With optB88-vdW, we obtain for NiGa2SnO6 in P-6m2 a volume of the unit cell of 116.9 Å³ and a number of atoms in the cell of 10. With BEEF-vdW, we obtain for Y6CN2O3 in C2/m a unit-cell volume (Z = 2) of 354.2 Å³.